Simulation summary

r²SCAN+rVV10, for the best-conducting or the mean polarisation gives KNa2Ni2N2 (P4/mbm) a photon energy at which transitions between bands give an ε2 of 1 for the best-conducting or the mean polarisation of 4.43 eV and an energy of the lowest plasmon for the best-conducting or the mean polarisation of 3.88 eV.